| formula | symmetry | method | result |
|---|---|---|---|
| SrBeS2 | I-42d | the study of doping limits (r2SCAN, against HSE06's band edges) | E_C − E_F at the n-type doping limit 1.78 eV; p-type Fermi-level pinning energy above the valence-band maximum -0.28 eV; larger of the n-type and p-type doping limits 1.78 eV |
| thallium gallium telluride | I4/mcm | the study of doping limits (r2SCAN+rVV10, against HSE06's band edges) | E_C − E_F at the n-type doping limit -0.15 eV; p-type Fermi-level pinning energy above the valence-band maximum -0.48 eV; doping limit (lesser of n-type and p-type) -0.48 eV |